DFT results

Nb3VSn2C2 in P3m1 by r²SCAN -> unscreened plasma energy of the conduction electrons 5.04 eV, smallest principal Drude plasma energy ħω_p 3.56 eV, energy of the lowest plasmon mode 18.08 eV, −Re(ε)/Im(ε) at a wavelength of 633 nm 0.07, fraction of incident sunlight absorbed by an opaque specimen 41 %, visible transmittance T_vis at a film thickness of 10 nm 30 %
CeTiGe in P4/nmm by r²SCAN -> principal EFG component V_zz at the Ti site -0.37 ×10²¹ V/m², η_Q(Ti) 0.00, Ti quadrupolar coupling magnitude 2.21 MHz, highest pure quadrupole resonance frequency of titanium 0.475 MHz, principal EFG component V_zz at the Ge site 2.16 ×10²¹ V/m², η_Q(Ge) 0.00
La4CoSn2 in P21/m by r²SCAN -> E_form -0.59 eV per atom
BiSb3Se4Te2 in Pm by r2SCAN+D3(BJ) -> m_e* 0.13 m₀
La3IrGa3Ge2 in P-62m by r²SCAN -> ε_2^inter(3 eV) 21, ε_2^inter(5 eV) 7.9
AlAsO4 in Cmmm by HSE06 -> calculated smallest direct band-gap energy E_g,dir 3.58 eV, calculated E_gap with SO coupling 3.59 eV
Ni2InGe in P21/m by r²SCAN -> 11 component of the elastic stiffness tensor in Voigt notation 184 GPa, 12 component of the elastic stiffness tensor in Voigt notation 106 GPa, 13 component of the elastic stiffness tensor in Voigt notation 109 GPa, 22 component of the elastic stiffness tensor in Voigt notation 216 GPa, 23 component of the elastic stiffness tensor in Voigt notation 70.9 GPa, 33 component of the elastic stiffness tensor in Voigt notation 169 GPa
AgGaTe2 in P-4m2, face: (0 0 1) by r2SCAN+rVV10 -> surface energy of the most stable (001) termination 0.40 J/m2